DFT results

With r²SCAN, we obtain for La6BO6N3 (Cmcm) an average QTAIM atomic volume of La of 18.8 Å³, an average QTAIM atomic volume of B of 2.2 Å³, an average QTAIM atomic volume of O of 15.0 Å³ and an average QTAIM atomic volume of N of 15.5 Å³. Calculations on TiVMo4 (C2/m) with r²SCAN yield an elastic stiffness C46 of 1.0 GPa. Calculations on AgCu2TeSe4 (I-42m) with r2SCAN+rVV10 yield an unscreened Drude ħω_p of 2.04 eV, a minimum unscreened ħω_p over polarizations of 1.98 eV, a lowest bulk plasmon energy of 16.43 eV, a solar absorptance of an opaque sample of 58 %, a T_vis of a 10 nm film of 37 % and a hyperbolic bandwidth of 0.00 eV. Calculations on MgCrSn4 (I4/mcm) with r²SCAN yield a total DOS at the Fermi energy calculated with SOC of 0.50 per eV per atom. Calculations on In0.9375Ga0.0625As0.6875Sb0.3125/In0.125Al0.875Sb on InAs0.5625Sb0.4375(001) with HSE06 with spin–orbit coupling (remark: a layer has next to no gap) yield a conduction band lineup (In0.125Al0.875Sb measured from In0.9375Ga0.0625As0.6875Sb0.3125) of 1.388 eV, a valence band lineup (In0.9375Ga0.0625As0.6875Sb0.3125 measured from In0.125Al0.875Sb) of 0.072 eV, a computed E_g(In0.9375Ga0.0625As0.6875Sb0.3125) of -0.099 eV and a computed E_g(In0.125Al0.875Sb) of 1.361 eV. With r2SCAN+rVV10, we obtain for the VS2/MoSi2N4 monolayer junction an ideal work of separation (unrelaxed) of 0.314 J/m2, an equilibrium interlayer distance d_eq of 3.27 angstrom, a WF of the contact of 5.77 eV and a vacuum-level shift ΔE_vac upon sheet adsorption of -0.366 eV. Calculations on Lu2Hf3 (Cmme) with r²SCAN (remark: the magnetic order is undecided) yield a net magnetization of 0.06 Bohr magnetons per atom. Calculations on HfZrNi4Al2 (P-6m2) with r²SCAN yield an elastic stiffness C11 of 269 GPa, an elastic stiffness C12 of 121 GPa, an elastic stiffness C13 of 113 GPa, an elastic stiffness C33 of 251 GPa and an elastic stiffness C44 of 63.5 GPa. With r²SCAN, we obtain for Mg2Pd3Al5 (Cmc21) a (ρλ)_max (worst transport axis) of 32.7 ×10⁻¹⁶ Ω m². Calculations on NiPd3S4 (P42/m) (300 K) with r²SCAN yield a frequency below which phonons contribute 50% of κ_L in 100 nm grains of 74 cm^-1 and a frequency below which phonons contribute 90% of κ_L in 100 nm grains of 140 cm^-1. Calculations on the (110) In8Se surface (I4/mmm) (d_slab = 16.0 Å) with vdW-DF3-opt2 (remark: doubtful: it includes the strain energy of another functional's geometry) yield a specific surface energy of 0.42 J/m2. Calculations on Ga8As7N (F-43m) (600 K) with r²SCAN (remark: metallic, and in good metals electrons carry most of the heat; the lattice part leaves out scattering by electrons, so may be too high) yield a lattice component of thermal conductivity (κ_l) of 8.2 W m-1 K-1, a phonon thermal conductivity of the isotopically pure crystal of 8.3 W m-1 K-1, a phonon thermal conductivity κ_ph in grains of size 100 nm of 4.9 W m-1 K-1, a phonon thermal diffusivity D_ph of 4.3 mm²/s, a C_V of 1.92 MJ/(m³ K) and an anharmonic linewidth/frequency (heat-capacity-weighted, %) of 2.1.